First-principles data

AlGa [P-6m2] was studied in DFT (PBEsol), where its cell volume V equals 33.73 Å³, its number of formula units Z equals 1 and its volume per atom equals 16.86 Å³.

In2 Sc1 Y2 [No. 127] was studied in DFT (r2SCAN), where its unit cell volume equals 274.0 Å³ and its number of atoms in the cell equals 10.

Within DFT (r2SCAN), Ni4 Y1 Zn8 [No. 139] is found to have a unit cell volume (Z = 2) of 356.5 Å³.

Within HSE06+D3, LaSnTe3 [P-31m] is found to have a unit-cell volume (10 atoms) of 391.9 Å³.

Within DFT (r2SCAN), Ba2 Mg1 N4 W1 [No. 59] is found to have a volume of the conventional unit cell (Z = 2) of 286.9 Å³ and a volume per atom of 17.93 Å³.

Within MACE-MPA-0 (machine-learned potential), Ca1 Se1 Te1 Y1 [No. 8] is found to have a unit cell volume of 221.6 Å³ and a number of atoms in the cell of 8.

As1 Na1 Ni1 [No. 129] was studied in r2SCAN+rVV10, where its unit cell volume equals 105.1 Å³, its number of formula units Z equals 2 and its volume per atom equals 17.52 Å³.

In2 N4 Sc1 Y1 [No. 111] was studied in DFT (PBEsol), where its volume of the conventional unit cell (Z = 1) equals 125.6 Å³ and its volume per atom equals 15.70 Å³.

Within DFT (PBEsol), N3 Nb2 V1 [No. 164] is found to have a unit cell volume (6 atoms) of 59.00 Å³.

Co4 Ni1 Ru1 [No. 187] was studied in PET-OMat-S (machine-learned potential), where its unit cell volume equals 68.76 Å³ and its number of formula units Z equals 1.

O4 Sn1 Zr1 [No. 109] was studied in DFT (LDA), where its unit-cell volume equals 294.4 Å³ and its number of formula units Z equals 4.

KSr2NpO5 [Immm] was studied in r2SCAN+U, where its conventional cell volume equals 319.9 Å³ and its number of atoms in the cell equals 18.